First-principles data

Na2Au2Sn in C2/c by Eliashberg theory (on r2SCAN's linear response, with PBEsol's spin-orbit correction) → electronic heat capacity coefficient calculated with r2SCAN, after any correction for spin-orbit interaction 5.26 mJ/(mol K²), anisotropic Eliashberg Tc (r2SCAN, with any spin-orbit correction) 0.5 K, electron-phonon mass enhancement parameter λ 0.54, isotropic Eliashberg Tc 0.5 K, clean-limit λL (r2SCAN, SOC-corrected where applicable) 63 nm, r2SCAN superconducting coherence length in the clean limit, including any spin-orbit correction 1232 nm